| compound | space group | method | result |
|---|---|---|---|
| K5V3Cl12 | P-62m | r2SCAN+U+rVV10 | K 3p orbital occupancy per atom 6.0; occupied K 3p band center relative to the Fermi level -13.11 eV; V 3d orbital occupancy per atom 3.5; occupied V 3d band center relative to the Fermi level -1.58 eV; Cl 3p orbital occupancy per atom 5.6; occupied Cl 3p band center relative to the Fermi level -3.40 eV |
| Ba2AgZn3Ga4 | P-4m2 | r2SCAN | Ba 5p orbital occupancy per atom 6.0; occupied Ba 5p band center relative to the Fermi level -13.36 eV; Ag 4d orbital occupancy per atom 9.8; occupied Ag 4d band center relative to the Fermi level -5.08 eV; Zn 3d orbital occupancy per atom 10; occupied Zn 3d band center relative to the Fermi level -7.29 eV |
| TlRaIO6 | P312 | r2SCAN | Tl 6s orbital occupancy per atom 0.8; DOS-weighted average of E − E_VBM over occupied Tl 6s states -5.34 eV; Tl 6p orbital occupancy per atom 0.7; DOS-weighted average of E − E_VBM over occupied Tl 6p states -3.19 eV; I 5p orbital occupancy per atom 1.5; DOS-weighted average of E − E_VBM over occupied I 5p states -5.58 eV |
| AlNS2Cl4 | Pnma | r2SCAN+rVV10 | Al 3p orbital occupancy per atom 0.8; DOS-weighted average of E − E_VBM over occupied Al 3p states -2.44 eV; N 2p orbital occupancy per atom 3.0; DOS-weighted average of E − E_VBM over occupied N 2p states -5.65 eV; S 3p orbital occupancy per atom 3.4; DOS-weighted average of E − E_VBM over occupied S 3p states -2.93 eV |
| Zr2Pd3Zn2 | C2/m | r2SCAN | Zr 4d orbital occupancy per atom 3.1; occupied Zr 4d band center relative to the Fermi level -2.44 eV; Pd 4d orbital occupancy per atom 9.3; occupied Pd 4d band center relative to the Fermi level -3.73 eV; Zn 3d orbital occupancy per atom 10; occupied Zn 3d band center relative to the Fermi level -7.44 eV |
| KAc2(IO6)(O2) | P2/m | r2SCAN | K 3p orbital occupancy per atom 6.0; DOS-weighted average of E − E_VBM over occupied K 3p states -12.29 eV; Ac 6d orbital occupancy per atom 1.0; DOS-weighted average of E − E_VBM over occupied Ac 6d states -3.12 eV; Ac 5f orbital occupancy per atom 0.4; DOS-weighted average of E − E_VBM over occupied Ac 5f states -2.66 eV |
| SrIrCuAl5 | Imm2 | r2SCAN | Ir 5d orbital occupancy per atom 8.3; occupied Ir 5d band center relative to the Fermi level -3.27 eV; Cu 3d orbital occupancy per atom 9.7; occupied Cu 3d band center relative to the Fermi level -3.97 eV; Al 3p orbital occupancy per atom 2.3; occupied Al 3p band center relative to the Fermi level -3.39 eV |
| NiPd8Ga2 | C2/m | r2SCAN | Ga 4p orbital occupancy per atom 2.0; occupied Ga 4p band center relative to the Fermi level -3.99 eV |
| NbWIr2 | Pmmm | r2SCAN | Nb 4d orbital occupancy per atom 4.2; occupied Nb 4d band center relative to the Fermi level -2.76 eV; W 5d orbital occupancy per atom 4.9; occupied W 5d band center relative to the Fermi level -3.01 eV; Ir 5d orbital occupancy per atom 7.8; occupied Ir 5d band center relative to the Fermi level -3.37 eV |
| Ag2AuIn | F-43m | r2SCAN | Ag 4d orbital occupancy per atom 9.8; occupied Ag 4d band center relative to the Fermi level -5.02 eV; Au 5d orbital occupancy per atom 9.7; occupied Au 5d band center relative to the Fermi level -4.82 eV; In 5s orbital occupancy per atom 1.4; occupied In 5s band center relative to the Fermi level -6.13 eV |
| HfTi2Nb2 | P21/m | r2SCAN | Hf 5d orbital occupancy per atom 3.1; occupied Hf 5d band center relative to the Fermi level -1.59 eV; Ti 3d orbital occupancy per atom 2.8; occupied Ti 3d band center relative to the Fermi level -1.19 eV; Nb 4d orbital occupancy per atom 4.5; occupied Nb 4d band center relative to the Fermi level -1.59 eV |
| BaYPd2Al4 | Amm2 | r2SCAN | Ba 5p orbital occupancy per atom 5.9; occupied Ba 5p band center relative to the Fermi level -13.47 eV; Y 4d orbital occupancy per atom 1.9; occupied Y 4d band center relative to the Fermi level -1.92 eV; Pd 4d orbital occupancy per atom 9.3; occupied Pd 4d band center relative to the Fermi level -3.96 eV |
| HoPtSb | F-43m | r2SCAN | Sb 5p orbital occupancy per atom 3.6; DOS-weighted average of E − E_VBM over occupied Sb 5p states -3.56 eV |
| La3Ag4In7 | C2/m | r2SCAN | In 5s orbital occupancy per atom 1.2; occupied In 5s band center relative to the Fermi level -5.60 eV; In 5p orbital occupancy per atom 2.2; occupied In 5p band center relative to the Fermi level -2.51 eV |
| KPr(SO4)2 | P-1 | r2SCAN | O 2p orbital occupancy per atom 4.9; DOS-weighted average of E − E_VBM over occupied O 2p states -2.65 eV |
| C7H2AgI3O2 | P21/c | r2SCAN+rVV10 | Ag 4d orbital occupancy per atom 9.9; DOS-weighted average of E − E_VBM over occupied Ag 4d states -2.08 eV; H 1s orbital occupancy per atom 0.7; DOS-weighted average of E − E_VBM over occupied H 1s states -6.44 eV; C 2p orbital occupancy per atom 2.5; DOS-weighted average of E − E_VBM over occupied C 2p states -5.40 eV |
| BaTi2P2O | P4/mmm | r2SCAN | Ba 5p orbital occupancy per atom 6.0; occupied Ba 5p band center relative to the Fermi level -14.04 eV; Ti 3d orbital occupancy per atom 2.6; occupied Ti 3d band center relative to the Fermi level -2.97 eV; P 3p orbital occupancy per atom 4.3; occupied P 3p band center relative to the Fermi level -2.87 eV |
| Zr3Fe8Ge | R3m | r2SCAN | Zr 4d orbital occupancy per atom 3.2; occupied Zr 4d band center relative to the Fermi level -2.32 eV; Fe 3d orbital occupancy per atom 6.8; occupied Fe 3d band center relative to the Fermi level -2.43 eV; Ge 4s orbital occupancy per atom 1.5; occupied Ge 4s band center relative to the Fermi level -9.09 eV |
| TiCoRhAl | F-43m | r2SCAN | Al 3p orbital occupancy per atom 2.5; occupied Al 3p band center relative to the Fermi level -3.58 eV |
| C14H18Cl3NO2S | P21 | r2SCAN+rVV10 | N 2p orbital occupancy per atom 3.8; DOS-weighted average of E − E_VBM over occupied N 2p states -2.58 eV; S 3p orbital occupancy per atom 3.1; DOS-weighted average of E − E_VBM over occupied S 3p states -4.33 eV; Cl 3p orbital occupancy per atom 5.0; DOS-weighted average of E − E_VBM over occupied Cl 3p states -3.14 eV |
| Ca2Ag7 | Cmcm | r2SCAN | Ag 4d orbital occupancy per atom 9.9; occupied Ag 4d band center relative to the Fermi level -4.93 eV |
| U2PuO6 | Immm | r2SCAN+U | U 6d orbital occupancy per atom 1.4; DOS-weighted average of E − E_VBM over occupied U 6d states -5.12 eV; U 5f orbital occupancy per atom 2.7; DOS-weighted average of E − E_VBM over occupied U 5f states -1.25 eV; Pu 6d orbital occupancy per atom 1.3; DOS-weighted average of E − E_VBM over occupied Pu 6d states -5.03 eV |
| C14H28N12O10 | P-1 | r2SCAN+rVV10 | N 2p orbital occupancy per atom 4.0; DOS-weighted average of E − E_VBM over occupied N 2p states -4.62 eV |
| ScRhPtSn | F-43m | r2SCAN | Sc 3d orbital occupancy per atom 1.8; occupied Sc 3d band center relative to the Fermi level -3.03 eV; Rh 4d orbital occupancy per atom 8.6; occupied Rh 4d band center relative to the Fermi level -2.48 eV; Pt 5d orbital occupancy per atom 9.0; occupied Pt 5d band center relative to the Fermi level -3.96 eV |